Crystal & Space group & Method & Result \\
\hline
C9H14AgN5S3 & P63/m & r2SCAN+rVV10 & silver 4d occupation number per atom 9.9; centroid of the occupied Ag 4d PDOS (E$_{VBM}$ = 0) -2.50 eV; carbon 2p occupation number per atom 2.6; centroid of the occupied C 2p PDOS (E$_{VBM}$ = 0) -5.85 eV; nitrogen 2p occupation number per atom 3.3; centroid of the occupied N 2p PDOS (E$_{VBM}$ = 0) -4.82 eV \\
RbCeMnS$_{3}$ (rubidium cerium manganese sulfide) & Cmcm & r2SCAN+rVV10 & rubidium 4p occupation number per atom 6.0; centroid of the occupied Rb 4p PDOS (E$_{VBM}$ = 0) -11.72 eV; cerium 5d occupation number per atom 1.8; cerium 4f occupation number per atom 1.2; centroid of the occupied Ce 4f PDOS (E$_{VBM}$ = 0) -0.30 eV; manganese 3d occupation number per atom 5.3 \\
Sn$_{6}$SbSe$_{3}$S$_{2}$ & C2/m & r2SCAN+rVV10 & tin 5s occupation number per atom 1.8; DOS-weighted average of E − E$_{F}$ over occupied Sn 5s states -6.17 eV; tin 5p occupation number per atom 1.8; antimony 5s occupation number per atom 1.6; DOS-weighted average of E − E$_{F}$ over occupied Sb 5s states -9.42 eV; antimony 5p occupation number per atom 3.5 \\
LaY$_{2}$InN (lanthanum yttrium indium nitride) & P4/mmm & r²SCAN & lanthanum 5d occupation number per atom 2.1; DOS-weighted average of E − E$_{F}$ over occupied La 5d states -2.17 eV; lanthanum 4f occupation number per atom 0.2; DOS-weighted average of E − E$_{F}$ over occupied La 4f states -2.33 eV; yttrium 4d occupation number per atom 1.8; DOS-weighted average of E − E$_{F}$ over occupied Y 4d states -2.08 eV \\
BaCa2Ag & P4/mmm & r²SCAN & barium 5p occupation number per atom 6.0; DOS-weighted average of E − E$_{F}$ over occupied Ba 5p states -14.54 eV; silver 4d occupation number per atom 9.9; DOS-weighted average of E − E$_{F}$ over occupied Ag 4d states -4.96 eV \\
C$_{12}$H$_{14}$O$_{3}$ & P-1 & r2SCAN+rVV10 & carbon 2p occupation number per atom 2.8; centroid of the occupied C 2p PDOS (E$_{VBM}$ = 0) -4.26 eV; hydrogen 1s occupation number per atom 0.7; centroid of the occupied H 1s PDOS (E$_{VBM}$ = 0) -5.26 eV; oxygen 2p occupation number per atom 4.5; centroid of the occupied O 2p PDOS (E$_{VBM}$ = 0) -3.63 eV \\